DFT results

* WTeSe/SnSe2 vdW heterojunction: r²SCAN+rVV10 with HSE06 band edges (remark: this method failed a lab check: barrier for holes) valence-band edge of the bottom layer above that of the top layer -0.996 eV
* PtTeS/MoSTe vdW heterojunction: r²SCAN+rVV10 with HSE06 band edges (remark: unreliable, as it has next to no gap; this method failed a lab check: barrier for holes) valence-band edge of the bottom layer above that of the top layer 0.845 eV
* InSe on PtTeS: r²SCAN+rVV10 with HSE06 band edges (remark: this method failed a lab check: barrier for holes) valence-band edge of the bottom layer above that of the top layer 0.080 eV
* SnS/ZrNI vdW heterojunction: r²SCAN+rVV10 with HSE06 band edges (remark: this method failed a lab check: barrier for holes) valence-band edge of the bottom layer above that of the top layer -0.341 eV
* PtSTe on ZrS2: r²SCAN+rVV10 with HSE06 band edges (remark: unreliable, as it has next to no gap; this method failed a lab check: barrier for holes) valence-band edge of the bottom layer above that of the top layer -1.72 eV
* MoTeSe on WTe2: r²SCAN+rVV10 with HSE06 band edges (remark: this method failed a lab check: barrier for holes) valence-band edge of the bottom layer above that of the top layer 0.964 eV
* CaFI/PtSSe vdW heterojunction: r²SCAN+rVV10 with HSE06 band edges (remark: this method failed a lab check: barrier for holes) valence-band edge of the bottom layer above that of the top layer 1.06 eV
* PbI2/PtSe2 vdW heterojunction: r²SCAN+rVV10 with HSE06 band edges (remark: this method failed a lab check: barrier for holes) valence-band edge of the bottom layer above that of the top layer 0.972 eV
* MgBr2/SnS2 vdW heterojunction: r²SCAN+rVV10 with HSE06 band edges (remark: this method failed a lab check: barrier for holes) valence-band edge of the bottom layer above that of the top layer 0.680 eV
* MoSe2/GaGeTe vdW heterojunction: r²SCAN+rVV10 with HSE06 band edges (remark: this method failed a lab check: barrier for holes) valence-band edge of the bottom layer above that of the top layer 0.253 eV